| Compound | Symmetry | Case | Theory | Result |
|---|---|---|---|---|
| Gd2SCl4 | C2/c | (001) surface, 3.4 Å film | PBEsol | surface electron affinity 4.54 eV |
| Ni₂MgO₃ | No. 12 | - | PBEsol+DMFT | largest lasting magnetic moment of any d shell in the paramagnetic regime 1.890 μ_B; max. instantaneous d moment 1.917 μ_B |
| GaMg₂CuSe₄ | No. 121 | - | r²SCAN with HSE06 band edges | p-type doping limit above the VBM 0.62 eV; n-type doping limit below the CBM 0.60 eV |
| Ga₂Pd₂CaSr | No. 164 | - | r2SCAN | shear modulus 14.6 GPa; Young's modulus 40.2 GPa; Poisson's coefficient ν 0.38; ρ_calc 5.83 g/cc; B 40.5 GPa; A^U 2.0 |
| AuRbC₂ | No. 123 | - | DD-r²SCANH | calculated band-gap energy 3.89 eV |
| Ag₃FeAs₂O₈ | No. 12 | - | r²SCAN+U | mean Bader atomic volume of silver 18.4 Å³; mean Bader atomic volume of iron 7.6 Å³; mean Bader atomic volume of arsenic 7.4 Å³; mean Bader atomic volume of oxygen 12.7 Å³ |
| AlRbPH | No. 186 | +3% biaxial strain in the (0001) plane | r2SCAN | lowest optical phonon frequency at Γ (imaginary shown as negative) 62.66 cm⁻¹ |
| CoPt3Sb8 | R-3 | - | r2SCAN | g(E_F) 0.30 per eV per atom |